DFT results

Within r2SCAN with HSE06 band edges, Rb vacancy in RbLiHfS3 in Cmcm (remark: further charges may be stable) is found to have an E(0/1-) - E_VBM of 0.27 eV and an E_CBM - E(0/1-) of 2.24 eV.